Simulation summary

Compound  Space group  Case  Theory  Result
intermetallic NbRuNiCu  Pmmm  -  r2SCAN  electronic density of states near the Fermi level (within about 0.2 eV) 0.270 states/eV per atom; average Fermi velocity 3.747 10⁵ m/s; ħω_p (directional average) 3.093 eV; orientation-averaged ρλ product 27.62 10⁻¹⁶ Ω m²
CaZrCu2  P4/mmm  neutral Ca-on-Zr antisite, 32-atom cell  r2SCAN+SOC  electronic density of states near the Fermi level (within about 0.4 eV) 0.700 states/eV per atom